Calculated properties

BaGaZn (Cmce, no. 64)
functional: DFT (r2SCAN)
permittivity at 633 nm (ε1): -5.9
permittivity at 633 nm (ε2): 8.8

La3RuTl (P63/m)
functional: DFT (r2SCAN)
energy of formation: -0.5 eV/atom

GdThTe4 (Imm2)
functional: r2SCAN+rVV10
states at Fermi level with spin-orbit coupling: 0.19 per eV per atom

Hf3Pt12Sn (P4/mmm, no. 123)
functional: DFT (r2SCAN)
mean interband ε2 from 800 to 2500 nm: 20

CdCu2GeSSe3 (Cm, no. 8), 2 GPa
functional: hybrid DFT (HSE06)
volume: 22 Å³/atom

silver ditungstate (P-1, no. 2), n-type carriers
functional: HSE06+SOC
Seebeck coefficient at 900 K (doping 1e+18 per cm³): -731 μV/K
Seebeck coefficient at 900 K (doping 1e+19 per cm³): -533 μV/K
Seebeck coefficient at 900 K (doping 1e+20 per cm³): -334 μV/K
Seebeck coefficient at 900 K (doping 1e+21 per cm³): -135 μV/K

Co2LiO4 (C2/c, no. 15)
functional: r2SCAN+U
elastic constant (C44): 101 GPa
elastic constant (C55): 98.1 GPa
elastic constant (C66): 99.1 GPa
elastic constant (C15): 2.8 GPa
elastic constant (C25): -2.2 GPa
elastic constant (C35): 6.0 GPa

ordered Hf0.25Zr0.75F2 (R3m, no. 160)
functional: DD-PBE0
calculated smallest direct gap: 2.647 eV

AlIn2Ir2PdZr3 (Amm2, no. 38)
functional: DFT (r2SCAN)
permittivity at 633 nm (ε1): 7.0
permittivity at 633 nm (ε2): 26

amorphous Ta0.54Nb0.36Si0.1O2.45
functional: r2SCAN+rVV10
remark: a learned potential made the glass
density: 5.77 g/cm³

BaSb2 (P21/m)
functional: r2SCAN+rVV10
states at the Fermi level: 0.076 per eV per atom

bixbyite indium oxide (Ia-3, no. 206), Ge dopant on an In site neighboring an interstitial H atom
functional: PBE0
binding energy (positive if they attract) (Ge_In(+1) + H_i(+1) → Ge_In–H_i(+2)): -0.14 eV

CuCl(OH) in bilayer form
functional: r2SCAN+rVV10
work of separation: 0.407 J/m²
shear stiffness: 15.3 GPa/nm
gap between the layers' outermost nuclei: 1.93 Å

C2CoNaO6 (R-3, no. 148)
functional: r2SCAN+U shifted to the HSE06 gap
refractive index at long wavelengths: 1.90
electronic permittivity: 3.61
refractive index at 589 nm: 1.97
birefringence at long wavelengths: 0.341
birefringence at 589 nm: 0.386
Abbe number: 17

h-BN (P63/mmc), N on B's site next to a vacancy of B
functional: hybrid DFT (HSE06)
remark: N_B–v_B(+2) may not be converged
net spin moment (charge +2): 1 μB

ordered Mg0.2Zn0.8S0.6Se0.4 (R3m, no. 160)
functional: vdW-DF-cx
energy of formation: -0.9 eV/atom

LiTlMoF6 (C2)
functional: hybrid DFT (HSE06)
calculated band gap: 2.3 eV

Mo2S2SeTe (P3m1)
functional: r2SCAN+rVV10
lowest optical phonon at the zone centre (negative if imaginary): 27.00 cm⁻¹

BaMgNSrZn (Pmmm, no. 47), superlattice with 3/3 periodicity
functional: PET-MAD-S 1.6 (machine-learned potential)
energy of formation: -0.4 eV/atom

Cu6HfO8 (Fm-3m, no. 225)
functional: r2SCAN+U, by a search for non-collinear orders
net moment with spins free to turn: 0.00 μB per formula unit

Ni5Al6O14 (P2/m)
functional: DFT (r2SCAN)
bulk modulus: 207 GPa

Ag2AuIn (P4/mmm)
functional: optPBE-vdW
lowest optical phonon at the zone centre (negative if imaginary): 60.86 cm⁻¹

β-Al0.5Ga1.5O3/β-Al0.75In0.25GaO3 on β-Al0.5Ga1.5O3(010)
functional: a dielectric-dependent hybrid+SOC
electron barrier from the first layer into the second: 0.0240 eV
calculated first layer's gap: 5.58 eV
calculated second layer's gap: 5.61 eV

Ga4BiAs3 (P-43m)
functional: hybrid DFT (HSE06)
volume: 25 Å³/atom

F12PbRb6 (R-3, no. 148)
functional: DFT (r2SCAN)
mean Bader basin volume (Rb): 26.3 Å³
mean Bader basin volume (Pb): 13.2 Å³
mean Bader basin volume (F): 18.1 Å³

BaF2MnO4P (P21/c, no. 14), for T = 300 K
functional: r2SCAN+U
frequency below which heat is carried (50%): 58 cm-1
frequency below which heat is carried (90%): 315 cm-1

H2MoN3ORe (Pm, no. 6)
functional: r2SCAN+rVV10
volume: 9 Å³/atom

wurtz-stannite Ag2CdS4Sn, for T = 300 K
functional: r2SCAN+rVV10
median free path (heat carriers): 8.1 nm
median speed (heat carriers): 1.3 km/s
median lifetime (heat carriers): 5.8 ps

VN3S2Cl2 (P-1)
functional: r2SCAN+SOC
valence spin splitting: 0.00 meV
valence spin splitting coefficient α: 0.00 eV Å
conduction spin splitting: 0.00 meV
conduction spin splitting coefficient α: 0.00 eV Å

Ba7BrClF12 (P-6)
functional: hybrid DFT (HSE06)
calculated band gap: 7.0 eV

ZrTi2C2 (R-3m), (10-11) surface, ending in half a plane of Zr over Ti
functional: DFT (r2SCAN)
tensile surface stress averaged over directions: 0.9 N/m

VGe2 contact to InGaAs2(001)
functional: DFT (r2SCAN)
interface energy: 1.07 J/m²